First-principles data

Formula	Symmetry	Case	Method	Electronic specific heat coefficient [mJ/(mol K²)]
Ni$_4$Pt(1 1 0) surface	I4/m, No. 87	8.0-Å-thick slab	PBEsol+DMFT	90.80